According to r²SCAN+rVV10, rhombohedral Sc<sub>3</sub>CHS<sub>2</sub> [No. 160] has a net magnetic moment per formula unit of 0.00 μB.
At the HSE06+D3 level, triclinic Tl<sub>2</sub>Hg<sub>3</sub>Se<sub>3</sub>S [No. 2] shows a net magnetic moment per formula unit of 0.00 μB.
At the DFT (LDA) level, monoclinic MnNbSi<sub>2</sub> [No. 4] (remark: another spin order may be lower) shows a net magnetic moment per formula unit of 0.63 μB.
At the DFT (r2SCAN) level, Fe5B2 [Cmmm] shows a net magnetic moment per formula unit of 12.20 μB.
At the r²SCAN+rVV10 level, trigonal MgCd<sub>5</sub>As<sub>2</sub>Cl<sub>6</sub> [No. 164] shows a net magnetic moment per formula unit of 0.00 μB.
According to r²SCAN+rVV10, trigonal Ba<sub>3</sub>Fe<sub>2</sub>PbO<sub>9</sub> [No. 164] (remark: not the ground state) has a net magnetic moment per formula unit of 8.00 μB.
According to DFT (r2SCAN), tetragonal NbPt<sub>6</sub>Ga [No. 123] has a net magnetic moment per formula unit of 0.00 μB.
At the DFT (PBE) level, hexagonal Co<sub>4</sub>GeTi [No. 187] (remark: another spin order may be lower) shows a net magnetic moment per formula unit of 0.98 μB.